First-principles data

a hydrogen-like model (on r2SCAN+rVV10's band mass) gives a Cl-for-S substitution in ordered Hg0.75Zn0.25S [P-43m] (remark: a hydrogen-like estimate) a donor ionization energy ΔE_D from the conduction band edge of 0.00 eV and a trap depth of the deepest defect level, relative to the nearest band edge of 0.00 eV.
r²SCAN predicts that PuAg2PmO6 [R-3] has an electron effective mass in the ab plane of 18 m0 and an electron effective mass along [001] of 33 m0.